Crystal  Symmetry  Case  Method  Result
V3W5  Im-3m  +1.5% biaxial strain in the (110) plane  PET-OMat-S (machine-learned potential)  wavenumber of the lowest-lying optical phonon at the Brillouin zone centre (negative if imaginary) 135.9 cm^-1
A-type Ac2O3  -  at p = 8 GPa  r²SCAN  wavenumber of the lowest-lying optical phonon at the Brillouin zone centre (negative if imaginary) 88.38 cm^-1; mean electronic dielectric constant ε∞ 4.290; n∞ (orientational average) 2.071; optical birefringence (extraordinary minus ordinary) 0.026
TiHfWO6  #149  -  r²SCAN  wavenumber of the lowest-lying optical phonon at the Brillouin zone centre (negative if imaginary) 79.72 cm^-1
KAg2Cu3P2  R-3m  -  GGA-PBEsol  wavenumber of the lowest-lying optical phonon at the Brillouin zone centre (negative if imaginary) 54.93 cm^-1
HfZrPtS6  P3m1  +2.25% biaxial strain in the (0001) plane, other dimensions held  HSE06+D3(BJ)  wavenumber of the lowest-lying optical phonon at the Brillouin zone centre (negative if imaginary) 26.41 cm^-1
HgMg5O6  #123  -  GGA-PBEsol  wavenumber of the lowest-lying optical phonon at the Brillouin zone centre (negative if imaginary) -132.0 cm^-1
Ga2SrTe4  #66  -  HSE  wavenumber of the lowest-lying optical phonon at the Brillouin zone centre (negative if imaginary) 32.60 cm^-1
GaY  #63  -  GGA-PBEsol  wavenumber of the lowest-lying optical phonon at the Brillouin zone centre (negative if imaginary) 97.83 cm^-1